Calculated properties

Task: estimate the r2SCAN result for Cr at infinite dilution in orthorhombic W2C (remark: it replaces W; with a chemical potential of 0.0 eV for the replaced atom).
Answer: solution energy relative to the elemental solute 0.02 eV

Q: What does r2SCAN+rVV10 give for P at infinite dilution in CdI2-type TiTe2 (remark: it replaces Te; with a chemical potential of -0.6 eV for the replaced atom)?
A: The solution energy relative to the elemental solute is 0.01 eV.

Task: estimate the r2SCAN result for In at infinite dilution in C1 Sc3 Sn1 (Pm-3m, No. 221) (remark: it replaces Sn; with a chemical potential of -2.75 eV for the replaced atom).
Answer: solution energy relative to the elemental solute -2.47 eV

Q: What does r2SCAN give for Pt at infinite dilution in Ag2 In1 Mg1 (Fm-3m, No. 225) (remark: it replaces Ag; with a chemical potential of -0.16 eV for the replaced atom)?
A: The solution energy relative to the elemental solute is -1.48 eV.

Q: What does r2SCAN give for Cu at infinite dilution in D03 FeCo3 (remark: it replaces Fe; with a chemical potential of -0.44 eV for the replaced atom)?
A: The solution energy relative to the elemental solute is 0.22 eV.

Q: What does r2SCAN give for a dilute Sc solute in Ba2IrO4 (I4/mmm) (remark: it replaces Ir; with a chemical potential of -0.37 eV for the replaced atom)?
A: The solution energy relative to the elemental solute is -8.82 eV.

Task: estimate the r2SCAN result for a dilute Mo solute in Hf2Ga3 (Fdd2) (remark: it replaces Hf; with a chemical potential of -1.1 eV for the replaced atom).
Answer: solution energy relative to the elemental solute 0.08 eV

Task: estimate the r2SCAN result for S at infinite dilution in τ4-FeAl3Si2 (Pbcn, No. 60) (remark: it replaces Si; with a chemical potential of 0.0 eV for the replaced atom).
Answer: solution energy relative to the elemental solute 0.03 eV

Task: estimate the r2SCAN result for a dilute Cu solute in AlB2 (P6/mmm) (remark: it replaces Al; with a chemical potential of 0.0 eV for the replaced atom).
Answer: solution energy relative to the elemental solute 0.45 eV

Q: What does r2SCAN give for a dilute Ag solute in VCr2C (Cmcm) (remark: it replaces V; with a chemical potential of -1.2 eV for the replaced atom)?
A: The solution energy relative to the elemental solute is 2.15 eV.

Task: estimate the r2SCAN result for S at infinite dilution in Cu1 Zr2 (I4/mmm, No. 139) (remark: it replaces Cu; with a chemical potential of -0.38 eV for the replaced atom).
Answer: solution energy relative to the elemental solute -2.53 eV

Task: estimate the r2SCAN result for a dilute As solute in θ-CuAl2 (I4/mcm) (remark: it replaces Al; with a chemical potential of 0.0 eV for the replaced atom).
Answer: solution energy relative to the elemental solute 0.49 eV

Q: What does r2SCAN give for a dilute Sn solute in BaNi9As5 (P63/mmc) (remark: it replaces As; with a chemical potential of -1.15 eV for the replaced atom)?
A: The solution energy relative to the elemental solute is -0.46 eV.

Task: estimate the r2SCAN result for Al at infinite dilution in Mo1 N6 Ti5 (C2/m, No. 12) (remark: it replaces Mo; with a chemical potential of 0.0 eV for the replaced atom).
Answer: solution energy relative to the elemental solute -1.46 eV

Task: estimate the r2SCAN result for Cu at infinite dilution in hexagonal Ni3In (remark: it replaces Ni; with a chemical potential of 0.0 eV for the replaced atom).
Answer: solution energy relative to the elemental solute 0.02 eV

Q: What does r2SCAN give for dilute substitutional oxygen on the nitrogen site in N4 Nb1 Ti3 (Pm-3m, No. 221) (remark: with a chemical potential of -2.2 eV for the replaced atom)?
A: The solution energy relative to the elemental solute is -3.91 eV.

Task: estimate the r2SCAN result for a dilute Pd solute in orthorhombic PtSi (Pnma) (remark: it replaces Pt; with a chemical potential of -1.38 eV for the replaced atom).
Answer: solution energy relative to the elemental solute -1.10 eV

Task: estimate the r2SCAN result for Si at infinite dilution in N1 Ni3 (P6_322, No. 182) (remark: it replaces Ni; with a chemical potential of 0.0 eV for the replaced atom).
Answer: solution energy relative to the elemental solute 0.25 eV

Q: What does r2SCAN give for a dilute Pd solute in CaZn2 (P63/mmc) (remark: it replaces Zn; with a chemical potential of -0.34 eV for the replaced atom)?
A: The solution energy relative to the elemental solute is -1.41 eV.

Q: What does r2SCAN give for As at infinite dilution in Co1 Ni3 Si8 (Pm-3m, No. 221) (remark: it replaces Si; with a chemical potential of -0.21 eV for the replaced atom)?
A: The solution energy relative to the elemental solute is 1.02 eV.

Q: What does r2SCAN give for a dilute Cu solute in Ti3Se4 (C2/m) (remark: it replaces Ti; with a chemical potential of -1.29 eV for the replaced atom)?
A: The solution energy relative to the elemental solute is 0.51 eV.

Task: estimate the r2SCAN result for a dilute S solute in W (Im-3m) (remark: it replaces W).
Answer: solution energy relative to the elemental solute 2.74 eV and solution energy at the solubility limit 4.10 eV

Task: estimate the r2SCAN result for a dilute Cu solute in Ir3Se8 (R-3) (remark: it replaces Ir; with a chemical potential of -1.3 eV for the replaced atom).
Answer: solution energy relative to the elemental solute -0.75 eV

Q: What does r2SCAN give for Y at infinite dilution in Rh4 Si5 (P2_1/m, No. 11) (remark: it replaces Rh; with a chemical potential of -1.63 eV for the replaced atom)?
A: The solution energy relative to the elemental solute is 0.18 eV.